Calculated properties

According to r2SCAN, Pd₂SnY₂ in P4/mbm has a stiffness coefficient c11 of 142 GPa, a stiffness coefficient c12 of 69.1 GPa, a stiffness coefficient c13 of 80.1 GPa, a stiffness coefficient c33 of 119 GPa, a stiffness coefficient c44 of 37.0 GPa and a stiffness coefficient c66 of 37.6 GPa.
At the r2SCAN+rVV10 level, Bi₂CaK₂Yb in P4̄m2 shows a stiffness coefficient c11 of 37.9 GPa, a stiffness coefficient c12 of 4.5 GPa, a stiffness coefficient c13 of 13.7 GPa, a stiffness coefficient c33 of 32.9 GPa, a stiffness coefficient c44 of 6.7 GPa and a stiffness coefficient c66 of 14.1 GPa.
According to r2SCAN, Ag₃AsO₄ in R3c has a stiffness coefficient c11 of 90.1 GPa, a stiffness coefficient c12 of 66.3 GPa, a stiffness coefficient c13 of 74.9 GPa, a stiffness coefficient c33 of 92.9 GPa, a stiffness coefficient c44 of 17.1 GPa and a stiffness coefficient c14 of 3.3 GPa.
At the r2SCAN level, Ir₂Rh₃Zn in P4/mmm shows a stiffness coefficient c11 of 510 GPa, a stiffness coefficient c12 of 130 GPa, a stiffness coefficient c13 of 194 GPa, a stiffness coefficient c33 of 355 GPa, a stiffness coefficient c44 of 160 GPa and a stiffness coefficient c66 of 133 GPa.